DFT results

Task: estimate the r2SCAN with HSE06 band edges result for Mn on the Zn site (MnZn) in tetragonal AgZn2GaSe4 (I-42m) (remark: further charges may be stable).
Answer: no. of unpaired electrons for defect charge 0 5

Task: estimate the r2SCAN+rVV10 with HSE06 band edges result for a S antisite on the Mo site (SMo) in hexagonal MoSeS (molybdenum sulfide selenide) (P-6m2) (site 1d at 1/3 2/3 0.5).
Answer: no. of unpaired electrons for defect charge +1 1, no. of unpaired electrons for defect charge 0 0.00 and no. of unpaired electrons for defect charge -1 1

Task: estimate the r2SCAN+rVV10 with HSE06 band edges result for a Te antisite on the Sc site (Te_Sc) in monoclinic ScVTe2O8 (P2_1/c).
Answer: no. of unpaired electrons for defect charge +3 0.00, no. of unpaired electrons for defect charge +1 0.00 and no. of unpaired electrons for defect charge 0 1

Task: estimate the r2SCAN+rVV10 with HSE06 band edges result for a S antisite on the Ge site (SGe) in β-germanium(IV) sulfide (P2_1/c) (site 4e at 0.34 0.5 0.7) (remark: further charges may be stable).
Answer: no. of unpaired electrons for defect charge +1 1, no. of unpaired electrons for defect charge 0 0.00 and no. of unpaired electrons for defect charge -2 0.00

Q: What does r2SCAN+rVV10 with HSE06 band edges give for P on the S site (PS) in rhombohedral YAuS2 (R-3m)?
A: The no. of unpaired electrons for defect charge +1 is 2, the no. of unpaired electrons for defect charge 0 is 1 and the no. of unpaired electrons for defect charge -1 is 0.00.

Q: What does r2SCAN with HSE06 band edges give for N on Se's site in Cu2MgSiTeSe3 (Cm) (site 2a at 0.89 0 0.74) (remark: further charges may be stable)?
A: The no. of unpaired electrons for defect charge 0 is 1 and the no. of unpaired electrons for defect charge -1 is 0.00.

Q: What does r2SCAN+rVV10 with HSE06 band edges give for Na on Ba's site in BaTe (P63/mmc) (remark: further charges may be stable)?
A: The no. of unpaired electrons for defect charge 0 is 1 and the no. of unpaired electrons for defect charge -1 is 0.00.

Task: estimate the r2SCAN+rVV10 with HSE06 band edges result for Nb on the Hf site (NbHf) in monoclinic Hf2TiS6 (C2/m).
Answer: no. of unpaired electrons for defect charge +1 0.00 and no. of unpaired electrons for defect charge 0 1

Q: What does r2SCAN with HSE06 band edges give for the H interstitial (H_i) in cubic diamond (carbon)?
A: The no. of unpaired electrons for defect charge +1 is 0.00, the no. of unpaired electrons for defect charge 0 is 1 and the no. of unpaired electrons for defect charge -1 is 0.00.

Q: What does r2SCAN with HSE06 band edges give for N on the O site (NO) in monoclinic Bi6ZnO7(PO4)2 (C2) (site 4c at 0.18 0.69 0.85)?
A: The no. of unpaired electrons for defect charge +1 is 0.00, the no. of unpaired electrons for defect charge 0 is 1 and the no. of unpaired electrons for defect charge -1 is 0.00.

Q: What does r2SCAN+rVV10 with HSE06 band edges give for Te on Cd's site in HgCd3Te4 (I-42m) (site 2b at 0 0 0.5)?
A: The no. of unpaired electrons for defect charge +2 is 0.00, the no. of unpaired electrons for defect charge +1 is 1, the no. of unpaired electrons for defect charge 0 is 0.00 and the no. of unpaired electrons for defect charge -2 is 0.00.

Task: estimate the r2SCAN with HSE06 band edges result for Ca on the K site (CaK) in cubic KSrCoH6 (F-43m) (remark: further charges may be stable).
Answer: no. of unpaired electrons for defect charge +1 0.00 and no. of unpaired electrons for defect charge 0 1

Task: estimate the r2SCAN+rVV10 with HSE06 band edges result for a vacancy on the Te sublattice (VTe) in rhombohedral MgCdTe2 (R3m) (site 3a at 0 0 0.88).
Answer: no. of unpaired electrons for defect charge +2 0.00, no. of unpaired electrons for defect charge 0 0.00, no. of unpaired electrons for defect charge -1 1 and no. of unpaired electrons for defect charge -2 0.00

Task: estimate the r2SCAN with HSE06 band edges result for Na on the Si site (NaSi) in zinc-blende silicon carbide (remark: further charges may be stable).
Answer: no. of unpaired electrons for defect charge 0 3, no. of unpaired electrons for defect charge -1 2 and no. of unpaired electrons for defect charge -2 1

Task: estimate the r2SCAN with HSE06 band edges result for the S self-interstitial (S_i) in zinc-blende cadmium(II) sulfide.
Answer: no. of unpaired electrons for defect charge +2 0.00, no. of unpaired electrons for defect charge +1 1 and no. of unpaired electrons for defect charge 0 0.00

Task: estimate the r2SCAN with HSE06 band edges result for Nb on the Zr site (NbZr) in monoclinic Ca2HfZrO6 (P2_1/c) (remark: further charges may be stable).
Answer: no. of unpaired electrons for defect charge +1 0.00, no. of unpaired electrons for defect charge 0 1, no. of unpaired electrons for defect charge -1 2 and no. of unpaired electrons for defect charge -2 3